Computed values

crystal  case  functional  remark  migration barrier (in all three dimensions) [eV]
corundum Al2O3  diffusion of Al-site La via Al vacancies, q = -3  CCSD(T) embedded in RPA+  The lowest form has the vacancy as far from the guest as the definition allows, so they may repel, and be kept together only by the definition; this method missed its lab check  2.83